DFT results

## (0 0 1)-oriented BiMnGaO₅ surface in Pbam, No. 55, a half layer of Bi₂O₂ termination above MnO₂
r²SCAN+U results
Bi surface-atom displacement along the outward normal, referenced to the slab center: -0.23 Å
O surface-atom displacement along the outward normal, referenced to the slab center: -0.16 Å

## Zr₂TiN in Immm, No. 71
r2SCAN results
stiffness coefficient c44: 84.4 GPa
stiffness coefficient c55: 47.0 GPa
stiffness coefficient c66: 77.3 GPa

## CsTl₂MoCl₈ in P2/m, No. 10
r²SCAN+U+rVV10 results
magnetization M: 0.0 Bohr magnetons per atom

## tripotassium hexafluoroaluminate in Fm3̄m, No. 225, +1% biaxial strain in the (001) plane
GLLB-SC results
computed Eg (direct): 12.42 eV

## ZnAl₄As₄Se in R3m, No. 160, at 300 K
r2SCAN results
lattice thermal conductivity along the a axis within a single 100 nm grain: 14 W/(m·K)
grain-interior phonon thermal conductivity parallel to b at 100 nm grain size: 14 W/(m·K)
κL along c in a single 100 nm grain: 4.2 W/(m·K)

## zirconium orthogermanate in Cmmm, No. 65, -1.5% biaxial strain in the (001) plane
r2SCAN results
longest Zr–neighbour distance in the first coordination sphere: 2.085 Å
strain component in the direction normal to (001): 1.070 %

## La2Ru2Ga2C in C2/m
r2SCAN results
plasma frequency ωp: 2.97 eV
rms electron group velocity at EF: 3.96 ×10⁵ m/s
figure of merit ρ0λ: 23.0 ×10⁻¹⁶ Ω m²
smallest intraband plasma frequency: 2.21 eV
Drude plasma energy (maximum over directions): 3.36 eV
ρ × λ (best axis): 18.7 ×10⁻¹⁶ Ω m²

## TbCo4B in P6/mmm, (10-11) surface, ending in half a plane of Tb over Co
r2SCAN results
Tb surface-atom displacement along the outward normal, referenced to the slab center: -0.03 Å

## Y₂NiPd₃Ge₄ in P4̄m2, No. 115
r2SCAN results
stiffness coefficient c11: 157 GPa
stiffness coefficient c12: 89.1 GPa
stiffness coefficient c13: 123 GPa
stiffness coefficient c33: 153 GPa
stiffness coefficient c44: 35.0 GPa
stiffness coefficient c66: 32.4 GPa

## AgCoIrO₆ in P3̄1c, No. 163
r²SCAN+U results
avg. Bader charge (Ag): 1.16 e
avg. Bader charge (Co): 1.57 e
avg. Bader charge (Ir): 2.34 e
avg. Bader charge (O): -0.85 e

## BaIrGe₂ in Cmcm, No. 63
r2SCAN results
plasma frequency ωp: 3.81 eV
rms electron group velocity at EF: 4.96 ×10⁵ m/s
figure of merit ρ0λ: 17.6 ×10⁻¹⁶ Ω m²
smallest intraband plasma frequency: 2.17 eV
Drude plasma energy (maximum over directions): 5.23 eV
ρ × λ (best axis): 9.41 ×10⁻¹⁶ Ω m²

## Zn₂WO₄ in C2/c, No. 15, Dy-for-Zn substitution (Dy_Zn), in the growth that favours it most
r²SCAN with HSE06 band edges results
remark: further charges may be stable
defect formation energy at mid-gap: 2.95 eV